Calculated properties

tetragonal Mg$_6$AuZn (I4/mmm) by r2SCAN => C11 99.3 GPa, C12 14.9 GPa, C13 47.7 GPa, C33 39.3 GPa, C44 41.8 GPa, C66 13.4 GPa
Ag2TlSe2 (I4/mmm) by r2SCAN => ΔH$_f$ -0.19 eV/atom
monoclinic SrCuSbOSe$_2$ (P2$_1$/m), lithium dopant on a strontium site ($\mathrm{Li_{Sr}}$), at the allowed chemical potentials that minimize its formation energy by r2SCAN with HSE06 band edges => ΔH$_f$ (E$_F$ = E$_{VBM}$ + E$_g$/2) 0.20 eV
rhombohedral Ti$_3$Rh$_4$Zn (R$\bar{3}$m) by r2SCAN => wavelength at the reflectance minimum 740 nm, reflectance at the dip 47 %
hexagonal TaMnB$_4$ (P6/mmm) by r2SCAN => average net Bader charge per Ta atom 1.54 e, average net Bader charge per Mn atom 1.00 e, average net Bader charge per B atom -0.63 e
rhombohedral ScMgZn$_{17}$ (R3m) by r2SCAN => volume-normalised absorption cross-section of a small spherical particle in water over 400–700 nm 7.8 μm²/μm³, volume-normalised absorption cross-section of a small spherical particle in water over 700–1350 nm 3.3 μm²/μm³
cubic Y$_2$MnSe$_4$ (Fd$\bar{3}$m), evaluated at temperature T = 600 K by r2SCAN+rVV10 => Λ$_{median}$ of heat-carrying phonons 39 nm, median heat-carrier speed 2.0 km/s, median τ$_{ph}$ (heat carriers) 17 ps
orthorhombic Fe$_3$CoPtNi$_7$ (Pmmm), under biaxial strain of -1% in the (001) plane by PBEsol => atomic volume 11.0 Å^3/atom